We ran r2SCAN+rVV10 on F6 Li1 Na1 Pb2 (space group Fm3̄m) and found that its net spin moment is 0.00 μ_B/atom.
When B1 Os3 Si2 Zr3 (space group P6̄2m) is calculated with DFT (r2SCAN), the net spin moment is 0.00 μ_B/atom.
When In2 S1 Se2 (space group Cc) is calculated with DFT-PBEsol, the net spin moment is 0.00 μ_B/atom.
When LiSrNi2N2 (space group Amm2) is calculated with r2SCAN+rVV10, the net spin moment is 0.00 μ_B/atom.
We ran HSEsol on Ag2 Cs1 Sc3 Te6 (space group C2/m) and found that its net spin moment is 0.00 μ_B/atom.
When inverse perovskite Ti₃InN is calculated with DFT-PBEsol, the net spin moment is 0.00 μ_B/atom.
When O6 Pd1 Pt2 Zn1 (space group Cmmm) is calculated with DFT (r2SCAN), the net spin moment is 0.00 μ_B/atom.
We ran rev-vdW-DF2 on I4 Pb1 Sn1 (space group P2/m) and found that its net spin moment is 0.00 μ_B/atom.
We ran DFT (r2SCAN) on Cu1 Fe1 S1 Se1 (space group C222) and found that its net spin moment is 0.00 μ_B/atom.
When antifluorite Li₂O is calculated with DFT (r2SCAN), the net spin moment is 0.00 μ_B/atom.
When Ba1 Mo1 O4 (space group I4₁/amd) is calculated with DFT (r2SCAN), the net spin moment is 0.00 μ_B/atom.
We ran DFT (r2SCAN) on P2 Ti1 (space group C2/m) and found that its net spin moment is 0.00 μ_B/atom.